r2SCAN+rVV10 run on BiSc3O4Cl4 (Cmm2) finished: total magnetic moment = 0.00 μB per formula unit
DFT-PBEsol run on Cu₅Ge (No. 155) finished: total magnetic moment = 0.00 μB per formula unit
DFT-r2SCAN run on BaZr2O5 (Cmcm) finished: magnetic moment = 0.00 μB/formula unit
r2SCAN+rVV10 run on BaPt2P3 (P21/c) finished: magnetic moment = 0.00 μB per formula unit
DFT-r2SCAN run on Y₂MgZn₃ (No. 164) finished: net magnetic moment = 0.00 μB/formula unit
r2SCAN+rVV10 run on CuSnF6 (P-31c) (remark: another spin order may be lower) finished: total magnetic moment = 1.00 μB per formula unit
DFT-PBE run on Li₂BaTe₂ (No. 139) finished: magnetic moment = 0.00 μB/formula unit
DFT-r2SCAN run on LaTa₂Ru₃ (No. 191) finished: total spin moment = 0.00 μB per formula unit
PBEsol+U run on matlockite-type CeOBr finished: total magnetic moment = 1.00 μB per formula unit
OFR2 run on GdCuO3 (R-3c) (remark: other calculations of this phase find no net moment) finished: total spin moment = 6.97 μB per formula unit
r2SCAN+rVV10 run on Pt₄Cu₃ (No. 166) finished: total magnetic moment = 0.00 μB/formula unit
DFT-r2SCAN run on Ca₃SiO₅ (No. 130) finished: total magnetic moment = 0.00 μB/formula unit
WC run on NbCo₄Ag (No. 216) finished: magnetic moment = 2.98 μB/formula unit
r2SCAN+D3 run on (HF)3(NF3) (P1) finished: net magnetic moment = 0.00 μB/formula unit
DFT-r2SCAN run on In₃Ge₂ (No. 63) finished: total magnetic moment = 0.00 μB per formula unit
DFT-r2SCAN run on Y₃CrSe₆ (No. 58) finished: total spin moment = 3.0 μB per formula unit
DFT-r2SCAN run on La₂OS₂ (No. 14) finished: magnetic moment = 0.00 μB/formula unit
DFT-r2SCAN run on Pt2CuAl (P4/mmm) finished: total spin moment = 0.00 μB per formula unit
DFT-PBE run on TmCu4In (F-43m) (remark: 4f moments left out) finished: total magnetic moment = 0.00 μB/formula unit
N12 run on NpCl3 (P63/m) (remark: other calculations of this phase find no net moment) finished: magnetic moment = 4.0 μB/formula unit
r2SCAN+U run on WO₃ (No. 173) finished: net moment m per formula unit = 0.00 μB
HISS run on K2Na3LiNi2O4 (C222) (remark: another spin order may be lower) finished: total spin moment = 2.00 μB/formula unit
r2SCAN0 run on L12 ThRh₃ finished: net magnetic moment = 0.00 μB/formula unit
r2SCAN+rVV10 run on ThSn₂O₄ (No. 139) finished: total spin moment = 0.00 μB per formula unit